Formula	Space group	Functional	Bandgap (r2SCAN, SOC not included) [eV]	experimental value
Nb3SeI3Cl4	P3m1	DFT-r2SCAN	0.99	-
RhPTe	P21/c	DFT-r2SCAN	0.16	-
Cs₂Li₂TeSe	No. 99	DFT-r2SCAN	2.63	-
CsH2I	Pmmn	DFT-r2SCAN	4.78	-
Ba3SrSi2O8	P-3m1	DFT-r2SCAN	5.29	-
orthorhombic CaHfO₃	No. 62	DFT-r2SCAN	5.04	-
Na6O(SO4)2	Fm-3m	DFT-r2SCAN	3.66	-
SrGa₂P₂	No. 194	DFT-r2SCAN	0.38	-
InAl₂F₉	No. 150	DFT-r2SCAN	6.34	-
FrAu₃Se₂	No. 164	DFT-r2SCAN	2.14	-
CaSn2O3	Pnma	DFT-r2SCAN	1.72	-
La₂AuAlTe₅	No. 36	DFT-r2SCAN	0.68	-
SrY₂S₄	No. 63	DFT-r2SCAN	1.71	SrY2S4 (orthorhombic, Pnma): band gap 3.1 eV
TaPNCl₇	No. 14	DFT-r2SCAN	3.54	-
C₁₄H₁₆B₂FeO₄	No. 12	DFT-r2SCAN	2.96	-
Cs2HfTe3	Cmcm	DFT-r2SCAN	1.23	-
La₄OS₄Cl₂	No. 36	DFT-r2SCAN	3.21	-
CsLi₂(OH)₃	No. 11	DFT-r2SCAN	5.12	-
N₂O₄	No. 2	DFT-r2SCAN	2.77	-
La₃AgSiSe₇	No. 173	DFT-r2SCAN	1.95	-
C₂₆H₁₉N₃O₆	No. 5	DFT-r2SCAN	2.39	-
tetragonal CsSnBr₃	-	DFT-r2SCAN	0.67	-
ZnTi(SO₄)₃	No. 161	DFT-r2SCAN	2.86	-
NaTl₂PaTe₄	No. 10	DFT-r2SCAN	0.45	-